Simulation summary

compound  space group  case  functional  remark  result
Sr$_{2}$CaBi$_{2}$  P$\bar{3}$m1, trigonal  hole transport  r2SCAN+SOC  The undoped crystal's own electrons and holes change the coefficient by 10 μV/K or more up to 10¹⁸ per cm³ at 600 K and up to 10¹⁹ at 900 K, and the second set's often at heavier doping and lower temperature too. Those values hang on the gap, and on giving electrons and holes the same relaxation time. r2SCAN usually makes a gap too narrow. HSE06 gives these bands a gap of 0.32 eV  highest power factor over relaxation time (300 K) 4.5 ×10¹⁰ W/(m K² s); highest power factor over relaxation time (600 K) 12 ×10¹⁰ W/(m K² s); highest power factor over relaxation time (900 K) 19 ×10¹⁰ W/(m K² s)
non-crystalline Si$_{32.1}$Y$_{5.6}$Mg$_{2.4}$O$_{30}$N$_{30}$  -  -  r2SCAN+rVV10  a learned potential made the glass; this method failed its lab check; its conductivities tend to be low  Allen-Feldman thermal conductivity (100 K) 0.420 W/(m K); Allen-Feldman thermal conductivity (150 K) 0.633 W/(m K); Allen-Feldman thermal conductivity (200 K) 0.791 W/(m K); Allen-Feldman thermal conductivity (250 K) 0.909 W/(m K); Allen-Feldman thermal conductivity (400 K) 1.12 W/(m K); Allen-Feldman thermal conductivity (500 K) 1.19 W/(m K)
Zn3GaRhO6  R3m  -  r2SCAN  -  elastic constant (C11) 278 GPa; elastic constant (C12) 161 GPa; elastic constant (C13) 125 GPa; elastic constant (C33) 282 GPa; elastic constant (C44) 43.3 GPa; elastic constant (C14) -2.5 GPa
Li2O  P42/mnm  at 600 K  r2SCAN  -  lattice thermal conductivity (a) 7.6 W/(m K); lattice thermal conductivity (b) 7.6 W/(m K); lattice thermal conductivity (c) 13 W/(m K)